First-principles data

Crystal, Space group, Method, Result
GaCaBa₂Te₅, Cmc2₁, r²SCAN+rVV10, "electrons per atom (filled shells, Ba 5p) 6.0; band centre from the valence band top (filled shells, Ba 5p) -12.94 eV; electrons per atom (filled shells, Ga 4s) 1.2; band centre from the valence band top (filled shells, Ga 4s) -6.84 eV; electrons per atom (filled shells, Ga 4p) 2.0; electrons per atom (filled shells, Te 5s) 1.8"
Am₄Al₆PoO₁₂, I4̄3m, r2SCAN, "electrons per atom (filled shells, Po 6p) 4.5; band centre from the Fermi level (filled shells, Po 6p) -3.18 eV; electrons per atom (filled shells, O 2p) 5.1; band centre from the Fermi level (filled shells, O 2p) -6.35 eV"
Pb(IO3)2, Pbcn, r²SCAN+rVV10, "electrons per atom (filled shells, Pb 6s) 1.9; band centre from the valence band top (filled shells, Pb 6s) -4.96 eV; electrons per atom (filled shells, Pb 6p) 0.9; band centre from the valence band top (filled shells, Pb 6p) -3.28 eV; electrons per atom (filled shells, I 5p) 2.2; band centre from the valence band top (filled shells, I 5p) -5.18 eV"
Fe₂Cr₃Si₂, R3m, r2SCAN, "electrons per atom (filled shells, Cr 3d) 5.2; band centre from the Fermi level (filled shells, Cr 3d) -2.48 eV; electrons per atom (filled shells, Fe 3d) 7.0; band centre from the Fermi level (filled shells, Fe 3d) -2.08 eV; electrons per atom (filled shells, Si 3p) 2.9; band centre from the Fermi level (filled shells, Si 3p) -4.78 eV"
AlSc₇, Fm3̄m, r2SCAN, "electrons per atom (filled shells, Sc 3d) 1.8; band centre from the Fermi level (filled shells, Sc 3d) -0.89 eV; electrons per atom (filled shells, Al 3p) 2.9; band centre from the Fermi level (filled shells, Al 3p) -1.91 eV"
Ca₄Te₃I₂, C2/m, r²SCAN+rVV10, "electrons per atom (filled shells, Te 5s) 1.8; band centre from the valence band top (filled shells, Te 5s) -9.67 eV; electrons per atom (filled shells, Te 5p) 5.4; band centre from the valence band top (filled shells, Te 5p) -1.17 eV; electrons per atom (filled shells, I 5p) 5.7; band centre from the valence band top (filled shells, I 5p) -2.56 eV"
Bi₅Rh₆La₃, Pmmn, r2SCAN, "electrons per atom (filled shells, La 5d) 2.1; band centre from the Fermi level (filled shells, La 5d) -2.48 eV; electrons per atom (filled shells, La 4f) 0.2; band centre from the Fermi level (filled shells, La 4f) -1.74 eV; electrons per atom (filled shells, Rh 4d) 8.5; band centre from the Fermi level (filled shells, Rh 4d) -2.36 eV"
Al₃PtU₂, P6₃/mmc, r2SCAN, "electrons per atom (filled shells, Al 3p) 1.9; band centre from the Fermi level (filled shells, Al 3p) -3.15 eV"
La2Au3Ga5, Ibam, r2SCAN, "electrons per atom (filled shells, La 5d) 2.1; band centre from the Fermi level (filled shells, La 5d) -2.41 eV; electrons per atom (filled shells, La 4f) 0.2; band centre from the Fermi level (filled shells, La 4f) -1.83 eV; electrons per atom (filled shells, Au 5d) 9.5; band centre from the Fermi level (filled shells, Au 5d) -5.26 eV"
W₃Si₄, I4/mmm, r2SCAN, "electrons per atom (filled shells, W 5d) 5.3; band centre from the Fermi level (filled shells, W 5d) -3.12 eV; electrons per atom (filled shells, Si 3p) 2.7; band centre from the Fermi level (filled shells, Si 3p) -4.84 eV"
Al₅AuIrLa, Imm2, r2SCAN, "electrons per atom (filled shells, Au 5d) 9.5; band centre from the Fermi level (filled shells, Au 5d) -6.37 eV; electrons per atom (filled shells, Al 3p) 2.1; band centre from the Fermi level (filled shells, Al 3p) -3.80 eV"
Ga₂ZnFeSr, P4/mmm, r2SCAN, "electrons per atom (filled shells, Ga 4p) 2.6; band centre from the Fermi level (filled shells, Ga 4p) -2.63 eV"
Au₉Ca₂Ba, R3̄m, r2SCAN, "electrons per atom (filled shells, Ba 5p) 6.0; band centre from the Fermi level (filled shells, Ba 5p) -13.88 eV; electrons per atom (filled shells, Au 5d) 9.8; band centre from the Fermi level (filled shells, Au 5d) -4.63 eV"
Au₃CuPd₄, I4/mmm, r2SCAN, "electrons per atom (filled shells, Pd 4d) 9.4; band centre from the Fermi level (filled shells, Pd 4d) -2.16 eV; electrons per atom (filled shells, Cu 3d) 9.8; band centre from the Fermi level (filled shells, Cu 3d) -1.94 eV; electrons per atom (filled shells, Au 5d) 9.7; band centre from the Fermi level (filled shells, Au 5d) -4.10 eV"
KSeO₂F (potassium fluoroselenite), P2₁/m, r2SCAN, "electrons per atom (filled shells, F 2p) 5.6; band centre from the valence band top (filled shells, F 2p) -3.71 eV"
Ag3Bi4O12, Im-3, r2SCAN, "electrons per atom (filled shells, O 2p) 4.9; band centre from the Fermi level (filled shells, O 2p) -3.27 eV"
Mn4GaAl5, C2/m, r2SCAN, "electrons per atom (filled shells, Al 3p) 2.3; band centre from the Fermi level (filled shells, Al 3p) -3.50 eV"
Ti3Si4, Cmcm, r2SCAN, "electrons per atom (filled shells, Ti 3d) 3.1; band centre from the Fermi level (filled shells, Ti 3d) -2.18 eV; electrons per atom (filled shells, Si 3p) 3.0; band centre from the Fermi level (filled shells, Si 3p) -4.42 eV"
UB4O8, C2/c, r²SCAN+U, "electrons per atom (filled shells, O 2p) 4.8; band centre from the valence band top (filled shells, O 2p) -4.96 eV"
Sc4Ta2C3S3, C2/c, r2SCAN, "electrons per atom (filled shells, Sc 3d) 1.8; band centre from the Fermi level (filled shells, Sc 3d) -3.33 eV; electrons per atom (filled shells, Ta 5d) 3.8; band centre from the Fermi level (filled shells, Ta 5d) -3.77 eV; electrons per atom (filled shells, C 2p) 3.4; band centre from the Fermi level (filled shells, C 2p) -3.26 eV"
Tc₂NiTlO₈, C2/m, r²SCAN+U, "electrons per atom (filled shells, Tl 6s) 1.9; band centre from the Fermi level (filled shells, Tl 6s) -4.86 eV; electrons per atom (filled shells, Tl 6p) 0.4; band centre from the Fermi level (filled shells, Tl 6p) -5.78 eV; electrons per atom (filled shells, Ni 3d) 8.2; band centre from the Fermi level (filled shells, Ni 3d) -4.58 eV"
Hf₄AgTe₈, F4̄3m, r²SCAN+rVV10, "electrons per atom (filled shells, Ag 4d) 9.9; band centre from the Fermi level (filled shells, Ag 4d) -4.90 eV; electrons per atom (filled shells, Hf 5d) 2.8; electrons per atom (filled shells, Te 5s) 1.8; band centre from the Fermi level (filled shells, Te 5s) -11.76 eV; electrons per atom (filled shells, Te 5p) 4.5"
Al₃IrNi₂Ti₃, P6̄2m, r2SCAN, "electrons per atom (filled shells, Ti 3d) 2.9; band centre from the Fermi level (filled shells, Ti 3d) -1.99 eV; electrons per atom (filled shells, Ni 3d) 8.8; band centre from the Fermi level (filled shells, Ni 3d) -2.38 eV; electrons per atom (filled shells, Ir 5d) 8.1; band centre from the Fermi level (filled shells, Ir 5d) -3.71 eV"
RhBa₆O₂, C2/m, r²SCAN+rVV10, "electrons per atom (filled shells, Ba 5p) 5.9; band centre from the Fermi level (filled shells, Ba 5p) -13.91 eV; electrons per atom (filled shells, Rh 4d) 9.1; band centre from the Fermi level (filled shells, Rh 4d) -1.63 eV; electrons per atom (filled shells, O 2p) 5.3; band centre from the Fermi level (filled shells, O 2p) -3.49 eV"
Ca3Pu2TaN6, C2/m, r2SCAN, "electrons per atom (filled shells, N 2p) 4.2; band centre from the Fermi level (filled shells, N 2p) -3.47 eV"
Sn₂CuRhLa, P4/nmm, r2SCAN, "electrons per atom (filled shells, La 5d) 2.1; band centre from the Fermi level (filled shells, La 5d) -2.40 eV; electrons per atom (filled shells, La 4f) 0.2; band centre from the Fermi level (filled shells, La 4f) -1.76 eV; electrons per atom (filled shells, Rh 4d) 8.4; band centre from the Fermi level (filled shells, Rh 4d) -2.54 eV"
HfP₂O₇ (hafnium diphosphate), P1̄, r2SCAN, "electrons per atom (filled shells, Hf 5d) 1.7; band centre from the valence band top (filled shells, Hf 5d) -3.78 eV; electrons per atom (filled shells, P 3p) 1.1; band centre from the valence band top (filled shells, P 3p) -5.12 eV; electrons per atom (filled shells, O 2p) 5.0; band centre from the valence band top (filled shells, O 2p) -2.67 eV"
C16H15N3O, P-1, r²SCAN+rVV10, "electrons per atom (filled shells, N 2p) 3.7; band centre from the valence band top (filled shells, N 2p) -6.13 eV"
Ca3Ru4Ga4, I-43m, r2SCAN, "electrons per atom (filled shells, Ru 4d) 7.5; band centre from the Fermi level (filled shells, Ru 4d) -2.08 eV; electrons per atom (filled shells, Ga 4s) 1.3; band centre from the Fermi level (filled shells, Ga 4s) -6.40 eV; electrons per atom (filled shells, Ga 4p) 2.4; band centre from the Fermi level (filled shells, Ga 4p) -2.30 eV"
Na2FeU2(C2O4)6·4H2O, P-1, r²SCAN+U, "electrons per atom (filled shells, Fe 3d) 6.1; band centre from the valence band top (filled shells, Fe 3d) -3.21 eV; electrons per atom (filled shells, U 6d) 1.4; band centre from the valence band top (filled shells, U 6d) -6.22 eV; electrons per atom (filled shells, U 5f) 2.6; band centre from the valence band top (filled shells, U 5f) -1.25 eV"
Ba₃VB₃O₉, R3̄, r²SCAN+U, "electrons per atom (filled shells, Ba 5p) 5.9; band centre from the valence band top (filled shells, Ba 5p) -11.91 eV; electrons per atom (filled shells, V 3d) 3.1; band centre from the valence band top (filled shells, V 3d) -2.10 eV; electrons per atom (filled shells, B 2p) 1.0; band centre from the valence band top (filled shells, B 2p) -5.49 eV"
Nb₃Sc₂Si₄, P2₁/c, r2SCAN, "electrons per atom (filled shells, Sc 3d) 1.9; band centre from the Fermi level (filled shells, Sc 3d) -1.83 eV; electrons per atom (filled shells, Nb 4d) 4.4; band centre from the Fermi level (filled shells, Nb 4d) -2.31 eV; electrons per atom (filled shells, Si 3p) 2.9; band centre from the Fermi level (filled shells, Si 3p) -3.17 eV"